[DFT (r2SCAN)] rhombohedral Pd3Sn2Se2 (R-3m): mean Pd Bader volume = 17.9 Å3, mean Sn Bader volume = 21.4 Å3, mean Se Bader volume = 23.1 Å3
[r2SCAN+rVV10] monoclinic C10H16BrCuN4S2 (C2/c): mean N Bader volume = 10.8 Å3, mean H Bader volume = 6.3 Å3, mean Cu Bader volume = 18.6 Å3, mean C Bader volume = 9.5 Å3, mean S Bader volume = 29.4 Å3, mean Br Bader volume = 38.6 Å3